Computed values

[vdW-DF-cx] rock-salt RbH [Fm-3m]: volume of the conventional unit cell = 216.0 Å³, number of formula units Z = 4
[DFT-PBEsol] tetragonal YCuOS [P4/nmm, no. 129]: volume of the conventional unit cell (8 atoms) = 117.1 Å³
[PET-MAD-S 1.6 (machine-learned potential)] hexagonal caesium cadmium chloride (CsCdCl3) [P63/mmc, no. 194]: volume of the conventional unit cell (Z = 2) = 306.1 Å³
[revPBE] Ag2PdAl [F-43m]: volume of the conventional unit cell = 265.8 Å³, number of formula units Z = 4
[r²SCAN0] tetragonal Cs3NaLiF5 [I4mm, no. 107]: volume of the conventional unit cell = 393.6 Å³, number of formula units Z = 2
[PET-MAD-S 1.6 (machine-learned potential)] orthorhombic KAuSe [Pnma, no. 62]: volume of the conventional unit cell (12 atoms) = 396.5 Å³
[DFT (r2SCAN)] monoclinic Tl2CeO3 [C2/m, no. 12]: volume of the conventional unit cell = 448.3 Å³, number of formula units Z = 4, volume per atom = 18.68 Å³
[r²SCAN+rVV10] rhombohedral MgTiCl6 [R-3, no. 148]: volume of the conventional unit cell (hexagonal axes) = 527.5 Å³, number of formula units Z = 3